First-principles data

Formula	Symmetry	Theory	Resistivity–mean free path product along the worst axis [×10⁻¹⁶ Ω m²]
Cu1 In3 Sr2	Cm	DFT-r2SCAN	28.3
B4 Os4 Pr1	P4₂/n	DFT-r2SCAN	22.5
Mo5 Si2 V1	P-4m2	DFT-r2SCAN	11.2
Cu3 In1 S4	Pmn2₁	DFT-r2SCAN	32.9